Computed values

CdZnS2 in Pmc21, interstitial Cd by r²SCAN with HSE06 band edges (remark: further charges may be stable) -> E<sub>ZPL</sub> (hole capture, initial charge +1) 1.90 eV, Franck-Condon shift d<sub>FC</sub> for capture of a hole by a center of charge +1 0.65 eV, free-to-bound emission peak (radiative hole capture, initial q = +1) 1.25 eV, full width at half maximum of the emission band at 300 K for hole capture at charge +1 0.45 eV
BiMoO4 in Pnna, neutral Bi vacancy, Bi-rich by r2SCAN -> formation energy E<sub>f</sub> 0.2 eV
monoclinic Al<sub>7</sub>InN<sub>8</sub> in Cm by r2SCAN -> shear modulus 117 GPa, modulus of elasticity in tension 293 GPa
HfOs in Pm-3m, electrons by r²SCAN + spin-orbit coupling (remark: The undoped crystal's own electrons and holes change the coefficient by 10 μV/K or more up to 10²¹ per cm³ at 300 K, up to 10²¹ at 600 K and up to 10²¹ at 900 K, and the second set's often at heavier doping and lower temperature too. Those values, of which some even have their sign reversed, hang on the overlap, and on giving electrons and holes the same relaxation time. HSE06 gives these bands no gap) -> Seebeck coefficient S at T = 900 K and doping concentration 1e+18 cm⁻³ 14 μV K⁻¹, Seebeck coefficient S at T = 900 K and doping concentration 1e+19 cm⁻³ 14 μV K⁻¹, Seebeck coefficient S at T = 900 K and doping concentration 1e+20 cm⁻³ 14 μV K⁻¹, Seebeck coefficient S at T = 900 K and doping concentration 1e+21 cm⁻³ 10 μV K⁻¹
monoclinic Pd<sub>6</sub>Ca<sub>2</sub>P in C2/m by r2SCAN -> Ca 3d PDOS at E<sub>F</sub> (states/eV/Ca atom) 0.17, Pd 4d PDOS at E<sub>F</sub> (states/eV/Pd atom) 0.22, P 3p PDOS at E<sub>F</sub> (states/eV/P atom) 0.55
tetragonal AgRbBr<sub>2</sub> in P4/nmm, on the lattice of CsAgBr2 by r²SCAN+D3(BJ)-ATM -> calculated E<sub>g</sub>^dir 2.718 eV
monoclinic ZnPd<sub>4</sub>Ni<sub>2</sub> in C2/m by r2SCAN -> Ni 3d electron count per atom (filled states) 8.7, centroid of the occupied Ni 3d PDOS (E<sub>F</sub> = 0) -1.88 eV, Pd 4d electron count per atom (filled states) 9.4, centroid of the occupied Pd 4d PDOS (E<sub>F</sub> = 0) -2.91 eV, Zn 3d electron count per atom (filled states) 10, centroid of the occupied Zn 3d PDOS (E<sub>F</sub> = 0) -7.13 eV
orthorhombic SbSe in Cmce by r²SCAN+D4 -> shear modulus 16 GPa, modulus of elasticity in tension 41 GPa
tetragonal GeS<sub>2</sub> in P4<sub>2</sub>/nmc, Au replacing Ge (Au<sub>Ge</sub>), 1 in 8 by rev-vdW-DF2 -> cell spin magnetic moment 0.972 Bohr magnetons, largest atomic spin magnetic moment 0.089 Bohr magnetons
tetragonal Co<sub>5</sub>MnHf<sub>2</sub>B<sub>2</sub> in P4/mbm by r2SCAN -> V<sub>zz</sub>(Hf) -9.72 ×10²¹ V/m², quadrupole asymmetry parameter for hafnium 0.39, magnitude of e²qQ/h at the Hf site 792 MHz, max. NQR freq. (Hf) 167 MHz, V<sub>zz</sub>(Mn) -1.43 ×10²¹ V/m², quadrupole asymmetry parameter for manganese 0.00
hexagonal In<sub>5</sub>Pt<sub>6</sub>B<sub>2</sub> in P-62m by r2SCAN -> L* value 76, redness (a*) -1, CIELAB yellow-blue coordinate b* -3, chroma (C*<sub>ab</sub>) 3
tetragonal ULaO<sub>2</sub>Cl<sub>2</sub> in P4mm by r²SCAN+U -> specific heat capacity at constant volume c<sub>V</sub> (T = 298 K) 0.279 J/(g K)